Computed values

We ran r2SCAN with spin–orbit coupling on hole carriers in SiTe (silicon monotelluride) (space group Cm, No. 8) (remark: The undoped crystal's own electrons and holes change the coefficient by 10 μV/K or more up to 10¹⁸ per cm³ at 600 K and up to 10¹⁹ at 900 K, and the second set's often at heavier doping and lower temperature too. Those values, of which some even have their sign reversed, hang on the gap, and on giving electrons and holes the same relaxation time. r2SCAN usually makes a gap too narrow. HSE06 gives these bands a gap of 0.92 eV) and found that its Seebeck coefficient α for a doping density of 1e+18/cm³ at 600 K is 508 uV/K, its Seebeck coefficient α for a doping density of 1e+19/cm³ at 600 K is 435 uV/K, its Seebeck coefficient α for a doping density of 1e+20/cm³ at 600 K is 243 uV/K and its Seebeck coefficient α for a doping density of 1e+21/cm³ at 600 K is 88 uV/K.
We ran r2SCAN with spin–orbit coupling on mobile electrons in BaAg₂SiTe₂Se₂ (space group C2, No. 5) (remark: The undoped crystal's own electrons and holes change the coefficient by 10 μV/K or more up to 10¹⁸ per cm³ at 600 K and up to 10¹⁹ at 900 K, and the second set's often at heavier doping and lower temperature too. Those values hang on the gap, and on giving electrons and holes the same relaxation time. r2SCAN usually makes a gap too narrow. HSE06 gives these bands a gap of 0.93 eV) and found that its Seebeck coefficient α for a doping density of 1e+18/cm³ at 600 K is -457 uV/K, its Seebeck coefficient α for a doping density of 1e+19/cm³ at 600 K is -285 uV/K, its Seebeck coefficient α for a doping density of 1e+20/cm³ at 600 K is -117 uV/K and its Seebeck coefficient α for a doping density of 1e+21/cm³ at 600 K is -65 uV/K.
When electrons in PbO2 (space group C2/m) is calculated with HSE06 with spin–orbit coupling, the Seebeck coefficient α for a doping density of 1e+18/cm³ at 600 K is -371 uV/K, the Seebeck coefficient α for a doping density of 1e+19/cm³ at 600 K is -184 uV/K and the Seebeck coefficient α for a doping density of 1e+20/cm³ at 600 K is -57 uV/K.
When mobile electrons in orthorhombic copper germanium selenide is calculated with r2SCAN with spin–orbit coupling (remark: The undoped crystal's own electrons and holes change the coefficient by 10 μV/K or more up to 10²⁰ per cm³ at 300 K, up to 10²⁰ at 600 K and up to 10²¹ at 900 K, and the second set's often at heavier doping and lower temperature too. Those values, of which some even have their sign reversed, hang on the overlap, and on giving electrons and holes the same relaxation time. r2SCAN can close a real gap), the Seebeck coefficient α for a doping density of 1e+18/cm³ at 600 K is -8 uV/K, the Seebeck coefficient α for a doping density of 1e+19/cm³ at 600 K is -9 uV/K, the Seebeck coefficient α for a doping density of 1e+20/cm³ at 600 K is -17 uV/K and the Seebeck coefficient α for a doping density of 1e+21/cm³ at 600 K is -45 uV/K.
When mobile electrons in BaPd (space group Cmcm, No. 63) is calculated with r2SCAN with spin–orbit coupling (remark: The undoped crystal's own electrons and holes change the coefficient by 10 μV/K or more up to 10²⁰ per cm³ at 300 K, up to 10²⁰ at 600 K and up to 10²¹ at 900 K, and the second set's often at heavier doping and lower temperature too. Those values, of which some even have their sign reversed, hang on the overlap, and on giving electrons and holes the same relaxation time), the Seebeck coefficient α for a doping density of 1e+18/cm³ at 600 K is 21 uV/K, the Seebeck coefficient α for a doping density of 1e+19/cm³ at 600 K is 19 uV/K, the Seebeck coefficient α for a doping density of 1e+20/cm³ at 600 K is 5 uV/K and the Seebeck coefficient α for a doping density of 1e+21/cm³ at 600 K is -58 uV/K.
We ran r2SCAN with spin–orbit coupling on mobile electrons in Rb₂Pd(NO₂)₂Cl₂ (space group Cmce, No. 64) and found that its Seebeck coefficient α for a doping density of 1e+18/cm³ at 600 K is -772 uV/K, its Seebeck coefficient α for a doping density of 1e+19/cm³ at 600 K is -574 uV/K, its Seebeck coefficient α for a doping density of 1e+20/cm³ at 600 K is -375 uV/K and its Seebeck coefficient α for a doping density of 1e+21/cm³ at 600 K is -178 uV/K.
When holes in Y2AgCuO4 (space group P-6m2) is calculated with HSE06 with spin–orbit coupling, the Seebeck coefficient α for a doping density of 1e+18/cm³ at 600 K is 764 uV/K, the Seebeck coefficient α for a doping density of 1e+19/cm³ at 600 K is 566 uV/K, the Seebeck coefficient α for a doping density of 1e+20/cm³ at 600 K is 368 uV/K and the Seebeck coefficient α for a doping density of 1e+21/cm³ at 600 K is 175 uV/K.
We ran r2SCAN with spin–orbit coupling on hole carriers in Tl₃VSe₄ (space group I4̄3m, No. 217) and found that its Seebeck coefficient α for a doping density of 1e+18/cm³ at 600 K is 780 uV/K, its Seebeck coefficient α for a doping density of 1e+19/cm³ at 600 K is 581 uV/K, its Seebeck coefficient α for a doping density of 1e+20/cm³ at 600 K is 383 uV/K and its Seebeck coefficient α for a doping density of 1e+21/cm³ at 600 K is 186 uV/K.
When hole carriers in C₆H₁₂MgO₁₄P₂ (space group P1̄, No. 2) is calculated with r2SCAN with spin–orbit coupling (remark: The holes are so heavy that they may hop rather than move in bands, which the calculation assumes), the Seebeck coefficient α for a doping density of 1e+18/cm³ at 600 K is 776 uV/K, the Seebeck coefficient α for a doping density of 1e+19/cm³ at 600 K is 578 uV/K, the Seebeck coefficient α for a doping density of 1e+20/cm³ at 600 K is 380 uV/K and the Seebeck coefficient α for a doping density of 1e+21/cm³ at 600 K is 180 uV/K.
We ran r2SCAN with spin–orbit coupling on holes in Cs2S2 (space group Immm) and found that its Seebeck coefficient α for a doping density of 1e+18/cm³ at 600 K is 655 uV/K, its Seebeck coefficient α for a doping density of 1e+19/cm³ at 600 K is 457 uV/K, its Seebeck coefficient α for a doping density of 1e+20/cm³ at 600 K is 264 uV/K and its Seebeck coefficient α for a doping density of 1e+21/cm³ at 600 K is 106 uV/K.
When hole carriers in MgCd₂O₃ (space group Cc, No. 9) is calculated with r2SCAN with spin–orbit coupling (remark: The undoped crystal's own electrons and holes change the coefficient by 10 μV/K or more up to 10¹⁸ per cm³ at 900 K, and the second set's often at heavier doping and lower temperature too. Those values hang on the gap, and on giving electrons and holes the same relaxation time. r2SCAN usually makes a gap too narrow. HSE06 gives these bands a gap of 2.01 eV), the Seebeck coefficient α for a doping density of 1e+18/cm³ at 600 K is 797 uV/K, the Seebeck coefficient α for a doping density of 1e+19/cm³ at 600 K is 599 uV/K, the Seebeck coefficient α for a doping density of 1e+20/cm³ at 600 K is 403 uV/K and the Seebeck coefficient α for a doping density of 1e+21/cm³ at 600 K is 218 uV/K.
We ran HSE06 hybrid DFT on electrons in DyH3 (space group P-3c1) and found that its Seebeck coefficient α for a doping density of 1e+18/cm³ at 600 K is -56 uV/K, its Seebeck coefficient α for a doping density of 1e+19/cm³ at 600 K is -245 uV/K and its Seebeck coefficient α for a doping density of 1e+20/cm³ at 600 K is -106 uV/K.
When mobile electrons in Ag₅AuF₆ (space group C2/m, No. 12) is calculated with HSE06 with spin–orbit coupling, the Seebeck coefficient α for a doping density of 1e+18/cm³ at 600 K is -604 uV/K, the Seebeck coefficient α for a doping density of 1e+19/cm³ at 600 K is -406 uV/K, the Seebeck coefficient α for a doping density of 1e+20/cm³ at 600 K is -214 uV/K and the Seebeck coefficient α for a doping density of 1e+21/cm³ at 600 K is -63 uV/K.
We ran HSE06 with spin–orbit coupling on electrons in AgZn3InS5 (space group P1) and found that its Seebeck coefficient α for a doping density of 1e+18/cm³ at 600 K is -380 uV/K, its Seebeck coefficient α for a doping density of 1e+19/cm³ at 600 K is -193 uV/K and its Seebeck coefficient α for a doping density of 1e+20/cm³ at 600 K is -61 uV/K.
We ran HSE06 with spin–orbit coupling on hole carriers in Li₂CaTa₂O₇ (space group Cmcm, No. 63) and found that its Seebeck coefficient α for a doping density of 1e+18/cm³ at 600 K is 834 uV/K, its Seebeck coefficient α for a doping density of 1e+19/cm³ at 600 K is 636 uV/K, its Seebeck coefficient α for a doping density of 1e+20/cm³ at 600 K is 438 uV/K and its Seebeck coefficient α for a doping density of 1e+21/cm³ at 600 K is 246 uV/K.
When mobile electrons in RbCu₂Br₃ (space group Cmcm, No. 63) is calculated with HSE06 with spin–orbit coupling, the Seebeck coefficient α for a doping density of 1e+18/cm³ at 600 K is -437 uV/K, the Seebeck coefficient α for a doping density of 1e+19/cm³ at 600 K is -244 uV/K and the Seebeck coefficient α for a doping density of 1e+20/cm³ at 600 K is -87 uV/K.
When mobile electrons in SeS (selenium monosulfide) (space group C2, No. 5) is calculated with HSE06 with spin–orbit coupling, the Seebeck coefficient α for a doping density of 1e+18/cm³ at 600 K is -652 uV/K, the Seebeck coefficient α for a doping density of 1e+19/cm³ at 600 K is -455 uV/K, the Seebeck coefficient α for a doping density of 1e+20/cm³ at 600 K is -265 uV/K and the Seebeck coefficient α for a doping density of 1e+21/cm³ at 600 K is -110 uV/K.
We ran r2SCAN with spin–orbit coupling on hole carriers in Na₂CaP₂O₇ (disodium calcium diphosphate) (space group P1̄, No. 2) (remark: The holes are so heavy that they may hop rather than move in bands, which the calculation assumes) and found that its Seebeck coefficient α for a doping density of 1e+18/cm³ at 600 K is 864 uV/K, its Seebeck coefficient α for a doping density of 1e+19/cm³ at 600 K is 665 uV/K, its Seebeck coefficient α for a doping density of 1e+20/cm³ at 600 K is 467 uV/K and its Seebeck coefficient α for a doping density of 1e+21/cm³ at 600 K is 267 uV/K.
We ran r2SCAN with spin–orbit coupling on mobile electrons in AsTeSe₂ (space group P1, No. 1) (remark: The undoped crystal's own electrons and holes change the coefficient by 10 μV/K or more up to 10¹⁸ per cm³ at 900 K, and the second set's often at heavier doping and lower temperature too. Those values hang on the gap, and on giving electrons and holes the same relaxation time. r2SCAN usually makes a gap too narrow. HSE06 gives these bands a gap of 1.35 eV) and found that its Seebeck coefficient α for a doping density of 1e+18/cm³ at 600 K is -633 uV/K, its Seebeck coefficient α for a doping density of 1e+19/cm³ at 600 K is -436 uV/K, its Seebeck coefficient α for a doping density of 1e+20/cm³ at 600 K is -245 uV/K and its Seebeck coefficient α for a doping density of 1e+21/cm³ at 600 K is -95 uV/K.
When hole carriers in LaInWO₆ (space group P3̄1c, No. 163) is calculated with r2SCAN with spin–orbit coupling (remark: The holes are so heavy that they may hop rather than move in bands, which the calculation assumes), the Seebeck coefficient α for a doping density of 1e+18/cm³ at 600 K is 840 uV/K, the Seebeck coefficient α for a doping density of 1e+19/cm³ at 600 K is 642 uV/K, the Seebeck coefficient α for a doping density of 1e+20/cm³ at 600 K is 444 uV/K and the Seebeck coefficient α for a doping density of 1e+21/cm³ at 600 K is 249 uV/K.
We ran HSE06 with spin–orbit coupling on holes in Sr2MgBiP (space group Cmc21) and found that its Seebeck coefficient α for a doping density of 1e+18/cm³ at 600 K is 446 uV/K, its Seebeck coefficient α for a doping density of 1e+19/cm³ at 600 K is 257 uV/K and its Seebeck coefficient α for a doping density of 1e+20/cm³ at 600 K is 121 uV/K.
When hole carriers in CuRhSnS₄ (space group Imma, No. 74) is calculated with r2SCAN with spin–orbit coupling (remark: The undoped crystal's own electrons and holes change the coefficient by 10 μV/K or more up to 10¹⁸ per cm³ at 600 K and up to 10¹⁹ at 900 K, and the second set's often at heavier doping and lower temperature too. Those values, of which some even have their sign reversed, hang on the gap, and on giving electrons and holes the same relaxation time. r2SCAN usually makes a gap too narrow. HSE06 gives these bands a gap of 1.55 eV), the Seebeck coefficient α for a doping density of 1e+18/cm³ at 600 K is 687 uV/K, the Seebeck coefficient α for a doping density of 1e+19/cm³ at 600 K is 501 uV/K, the Seebeck coefficient α for a doping density of 1e+20/cm³ at 600 K is 309 uV/K and the Seebeck coefficient α for a doping density of 1e+21/cm³ at 600 K is 152 uV/K.
When electrons in CdC5ONH5Cl2 (space group C2/c) is calculated with r2SCAN with spin–orbit coupling, the Seebeck coefficient α for a doping density of 1e+18/cm³ at 600 K is -738 uV/K, the Seebeck coefficient α for a doping density of 1e+19/cm³ at 600 K is -539 uV/K, the Seebeck coefficient α for a doping density of 1e+20/cm³ at 600 K is -340 uV/K and the Seebeck coefficient α for a doping density of 1e+21/cm³ at 600 K is -134 uV/K.
We ran r2SCAN with spin–orbit coupling on mobile electrons in Mg₂HfO₄ (space group Fd3̄m, No. 227) and found that its Seebeck coefficient α for a doping density of 1e+18/cm³ at 600 K is -466 uV/K, its Seebeck coefficient α for a doping density of 1e+19/cm³ at 600 K is -272 uV/K and its Seebeck coefficient α for a doping density of 1e+20/cm³ at 600 K is -105 uV/K.
When electrons in MgSiAsP (space group Cc) is calculated with HSE06 with spin–orbit coupling, the Seebeck coefficient α for a doping density of 1e+18/cm³ at 600 K is -450 uV/K, the Seebeck coefficient α for a doping density of 1e+19/cm³ at 600 K is -257 uV/K and the Seebeck coefficient α for a doping density of 1e+20/cm³ at 600 K is -106 uV/K.
We ran r2SCAN with spin–orbit coupling on mobile electrons in CaSO₄·2H₂O gypsum and found that its Seebeck coefficient α for a doping density of 1e+18/cm³ at 600 K is -505 uV/K, its Seebeck coefficient α for a doping density of 1e+19/cm³ at 600 K is -310 uV/K and its Seebeck coefficient α for a doping density of 1e+20/cm³ at 600 K is -133 uV/K.
When mobile electrons in AuAlTe₂ (space group Ibam, No. 72) is calculated with r2SCAN with spin–orbit coupling, the Seebeck coefficient α for a doping density of 1e+18/cm³ at 600 K is -405 uV/K, the Seebeck coefficient α for a doping density of 1e+19/cm³ at 600 K is -215 uV/K and the Seebeck coefficient α for a doping density of 1e+20/cm³ at 600 K is -74 uV/K.
When mobile electrons in Sc₂S₃ (discandium trisulfide) (space group P1̄, No. 2) is calculated with r2SCAN with spin–orbit coupling, the Seebeck coefficient α for a doping density of 1e+18/cm³ at 600 K is -703 uV/K, the Seebeck coefficient α for a doping density of 1e+19/cm³ at 600 K is -504 uV/K, the Seebeck coefficient α for a doping density of 1e+20/cm³ at 600 K is -306 uV/K and the Seebeck coefficient α for a doping density of 1e+21/cm³ at 600 K is -113 uV/K.
When mobile electrons in Mg₂TiGeN₄ (space group Pmn2₁, No. 31) is calculated with r2SCAN with spin–orbit coupling, the Seebeck coefficient α for a doping density of 1e+18/cm³ at 600 K is -639 uV/K, the Seebeck coefficient α for a doping density of 1e+19/cm³ at 600 K is -441 uV/K, the Seebeck coefficient α for a doping density of 1e+20/cm³ at 600 K is -248 uV/K and the Seebeck coefficient α for a doping density of 1e+21/cm³ at 600 K is -98 uV/K.
When mobile electrons in cubic ruthenium ditelluride is calculated with r2SCAN with spin–orbit coupling (remark: The undoped crystal's own electrons and holes change the coefficient by 10 μV/K or more up to 10¹⁸ per cm³ at 300 K, up to 10¹⁹ at 600 K and up to 10¹⁹ at 900 K, and the second set's often at heavier doping and lower temperature too. Those values hang on the gap, and on giving electrons and holes the same relaxation time. r2SCAN usually makes a gap too narrow. HSE06 gives these bands a gap of 0.72 eV), the Seebeck coefficient α for a doping density of 1e+18/cm³ at 600 K is -160 uV/K, the Seebeck coefficient α for a doping density of 1e+19/cm³ at 600 K is -169 uV/K and the Seebeck coefficient α for a doping density of 1e+20/cm³ at 600 K is -83 uV/K.
When mobile electrons in HfZrTiPd₄As₄ (space group Pm, No. 6) is calculated with HSE06 with spin–orbit coupling, the Seebeck coefficient α for a doping density of 1e+18/cm³ at 600 K is 6 uV/K, the Seebeck coefficient α for a doping density of 1e+19/cm³ at 600 K is 5 uV/K, the Seebeck coefficient α for a doping density of 1e+20/cm³ at 600 K is -3 uV/K and the Seebeck coefficient α for a doping density of 1e+21/cm³ at 600 K is -39 uV/K.
We ran r2SCAN with spin–orbit coupling on holes in Sn2Se3S (space group P-1) (remark: The undoped crystal's own electrons and holes change the coefficient by 10 μV/K or more up to 10¹⁸ per cm³ at 600 K and up to 10¹⁹ at 900 K, and the second set's often at heavier doping and lower temperature too. Those values, of which some even have their sign reversed, hang on the gap, and on giving electrons and holes the same relaxation time. r2SCAN usually makes a gap too narrow. HSE06 gives these bands a gap of 1.06 eV) and found that its Seebeck coefficient α for a doping density of 1e+18/cm³ at 600 K is 570 uV/K, its Seebeck coefficient α for a doping density of 1e+19/cm³ at 600 K is 563 uV/K, its Seebeck coefficient α for a doping density of 1e+20/cm³ at 600 K is 368 uV/K and its Seebeck coefficient α for a doping density of 1e+21/cm³ at 600 K is 172 uV/K.